Computed values

1. Ni3Ag in Pm-3m, cubic, using the Ni3In cell parameters: rVV10 lowest optical phonon at the zone centre (negative if imaginary) 114.4 cm⁻¹
2. Ga5Al3Sb4As4 in Amm2, orthorhombic, +3% axial strain in the [100] direction: PBEsol lowest optical phonon at the zone centre (negative if imaginary) 48.55 cm⁻¹
3. rhombohedral BiFeO3 in R3c, rhombohedral: MACE-MPA-0 (machine-learned potential) lowest optical phonon at the zone centre (negative if imaginary) 82.18 cm⁻¹
4. Ag2InGaS4 in I-42m, tetragonal: r²SCAN lowest optical phonon at the zone centre (negative if imaginary) 43.07 cm⁻¹, mean lattice thermal conductivity at 300 K 1.287 W/(m K), lattice thermal conductivity across the c axis at 300 K 1.539 W/(m K), mean lattice thermal conductivity at 300 K with a single isotope of each element 1.292 W/(m K)
5. Al2LaZn3 in P6/mmm: PBEsol lowest optical phonon at the zone centre (negative if imaginary) 76.01 cm⁻¹
6. YMn2Ga2C in P4/mmm: PBEsol lowest optical phonon at the zone centre (negative if imaginary) 139.1 cm⁻¹
7. δ-AuSn: HSE06 lowest optical phonon at the zone centre (negative if imaginary) 52.26 cm⁻¹
8. LiThNTe in R-3m, rhombohedral: r²SCAN lowest optical phonon at the zone centre (negative if imaginary) 68.02 cm⁻¹, mean electronic relative permittivity 6.838, long-wavelength refractive index (mean over directions) 2.615
9. LaCN2I in P21/m: PET-OMAD-S (machine-learned potential) lowest optical phonon at the zone centre (negative if imaginary) 65.68 cm⁻¹
10. CaZnCN in P4/nmm, tetragonal: PBEsol lowest optical phonon at the zone centre (negative if imaginary) 111.1 cm⁻¹
11. CmCo2 in Fd-3m, on the lattice of CmPt2: PBEsol lowest optical phonon at the zone centre (negative if imaginary) -30.59 cm⁻¹
12. InB3P2As2 in Cm, monoclinic: GFN1-xTB (tight binding) lowest optical phonon at the zone centre (negative if imaginary) -84.50 cm⁻¹
13. Mn3Sn2Al in Cmmm, orthorhombic: r²SCAN (remark: not the ground state) lowest optical phonon at the zone centre (negative if imaginary) 88.80 cm⁻¹
14. ordered ZnS0.8Te0.2 in R3m, rhombohedral, at a pressure of 4.5 GPa: PBEsol lowest optical phonon at the zone centre (negative if imaginary) 30.97 cm⁻¹
15. Y3AsTe2 in P-3m1: r²SCAN lowest optical phonon at the zone centre (negative if imaginary) 81.58 cm⁻¹
16. Hg2Zn4S5Se in R3m, rhombohedral, (0001) biaxial strain, ε = +2%: r²SCAN lowest optical phonon at the zone centre (negative if imaginary) 20.97 cm⁻¹
17. NBrCl in P-1, triclinic, (100) biaxial strain, ε = +2.4%: rVV10 lowest optical phonon at the zone centre (negative if imaginary) 36.64 cm⁻¹
18. AgCuIn2Se4 in I-42m, tetragonal: PET-OMat-S (machine-learned potential) lowest optical phonon at the zone centre (negative if imaginary) 34.96 cm⁻¹, mean lattice thermal conductivity at 300 K 2.087 W/(m K), lattice thermal conductivity across the c axis at 300 K 2.227 W/(m K), lattice thermal conductivity along the c axis at 300 K 1.807 W/(m K), mean lattice thermal conductivity at 300 K with a single isotope of each element 2.096 W/(m K)
19. LaAu3Cu2 in P6/mmm, hexagonal: PBEsol lowest optical phonon at the zone centre (negative if imaginary) 34.44 cm⁻¹, resistivity from phonons at 300 K (along c) 14.02 μΩ cm, electrons' mean free path at 300 K 4.778 nm
20. HgPb3Se3Te in R3m, rhombohedral: r²SCAN lowest optical phonon at the zone centre (negative if imaginary) 32.40 cm⁻¹
21. Ba2SrPbS4 in P2/m: PET-MAD-S 1.6 (machine-learned potential) lowest optical phonon at the zone centre (negative if imaginary) 30.85 cm⁻¹
22. VCr3B2 in Fmm2, orthorhombic, +0.8% axial strain in the [001] direction: HSE06 lowest optical phonon at the zone centre (negative if imaginary) -150.5 cm⁻¹
23. AgHg2BSe4 in I-4, tetragonal, (001) biaxial strain, ε = -0.8%: r²SCAN lowest optical phonon at the zone centre (negative if imaginary) 12.26 cm⁻¹
24. BaGeAs2O8 in C2/m, -1% biaxial strain in the (001) plane: PBEsol lowest optical phonon at the zone centre (negative if imaginary) 57.91 cm⁻¹